First-principles data

| crystal | symmetry | functional | hull distance [meV atom⁻¹] | crystal binding energy relative to isolated atoms [eV atom⁻¹] | N(E_F) [per eV per atom] | band-structure Sommerfeld coefficient γ_band [mJ/(mol K²)] | density [g/cm³] | energy of formation including the spin-orbit interaction [eV atom⁻¹] |
|---|---|---|---|---|---|---|---|---|
| LaRhIrSnP | P4/nmm | r²SCAN | 40 | 5.60 | 0.38 | 4.45 | 10.29 | -0.963 |
| Pt1 Sb1 Zn1 | #216 | r²SCAN | 55 | 3.70 | 0.33 | 2.31 | 10.69 | -0.446 |